With r²SCAN, we obtain for SnSi₃ (space group #166) a net moment of 0.00 μB/formula unit. With r²SCAN+rVV10, we obtain for Th₃Sb₂Te (space group #139) a total spin moment of 0.00 μB per formula unit. Calculations on GeRu₂O₇ (space group #11) with r²SCAN+rVV10 yield a magnetic moment of 0.00 μB per formula unit. With r²SCAN, we obtain for LiCdBO3 (space group P-6) a total spin moment of 0.00 μB per formula unit. Calculations on BaFe₂Sb₂ (space group #139) with HSE (remark: not the ground state) yield a magnetic moment per formula unit of 6.17 μB. Calculations on Al₂Te₃ (space group #12) with r²SCAN+rVV10 yield a total spin moment per formula unit of 0.00 μB. With WC, we obtain for PtPdFe₂ (space group #12) (remark: another spin order may be lower) a total magnetic moment of 6.30 μB/formula unit. Calculations on ScFeCo2C (space group P4/mmm) with GGA-PBEsol (remark: other calculations of this phase find no net moment) yield a total magnetic moment of 0.99 μB/formula unit. With r²SCAN, we obtain for Cs₃BeI₄Br (space group #140) a net moment of 0.00 μB/formula unit. With r²SCAN+rVV10, we obtain for HgSnF6 (space group R-3) a net magnetic moment of 0.00 μB per formula unit. Calculations on FeCo₂MoO₆ (space group #146) with PBE+U (remark: another spin order may be lower) yield a magnetic moment per formula unit of 4.0 μB. Calculations on HgBeBr4 (space group P-42c) with HSE06+D3 yield a total magnetic moment per formula unit of 0.00 μB. With GGA-PBE, we obtain for Ta₅Os₄Ir₇ (space group #111) a total spin moment of 0.00 μB/formula unit. With r²SCAN, we obtain for Al₂SeO₆ (space group #136) a total magnetic moment per formula unit of 0.00 μB. With r²SCAN, we obtain for K₂NiF₆ (space group #225) a net moment of 0.00 μB/formula unit. With r²SCAN, we obtain for Nb₅GaSb₂ (space group #140) a magnetic moment of 0.00 μB per formula unit. Calculations on Zn₈Sc₁₅SbO₃₂ (space group #166) with HSE yield a net magnetic moment of 0.00 μB/formula unit. Calculations on MnCr3(PO4)6 (space group P1) with r²SCAN+U yield a magnetic moment per formula unit of 7.00 μB. With r²SCAN+rVV10, we obtain for La₂CuAuSe₄ (space group #28) a magnetic moment of 0.00 μB per formula unit. With r²SCAN, we obtain for Hf₂VN₄ (space group #2) (remark: the magnetic order is undecided) a total magnetic moment of 0.00 μB per formula unit. With r²SCAN, we obtain for Cs₃InSn₅ (space group #107) a total magnetization of 0.00 μB per formula unit. With r²SCAN+rVV10, we obtain for ScPtGe₂As₅ (space group #156) a net moment of 0.00 μB/formula unit. With r²SCAN, we obtain for Y₆CoZn (space group #139) a magnetic moment per formula unit of 0.00 μB. With r²SCANh, we obtain for Ca7MgSi8Te8O48 (space group P312) a total magnetization of 0.00 μB per formula unit.